| compound | space group | theory | remark | Pugh ratio (K/G) | longitudinal acoustic velocity [km s⁻¹] | transverse speed of sound [km s⁻¹] | Debye-averaged speed of sound [km s⁻¹] | T_D [K] | minimum lattice thermal conductivity κ_min [W/m·K] |
|---|---|---|---|---|---|---|---|---|---|
| V3S4 | P63/m | DFT-r2SCAN | - | 1.22 | 5.77 | 3.61 | 3.97 | 448 | 1.0 |
| monoclinic GeAs | - | r2SCAN+rVV10 | - | 1.37 | 3.60 | 2.19 | 2.42 | 251 | 0.54 |
| Zn2GeTe4 | I-42m, #121 | r2SCAN+rVV10 | - | 1.73 | 3.31 | 1.89 | 2.10 | 201 | 0.41 |
| Sr3Ga2 | C2/c, #15 | DFT-r2SCAN | metallic, and in good metals electrons carry most of the heat | 2.12 | 3.30 | 1.77 | 1.98 | 185 | 0.37 |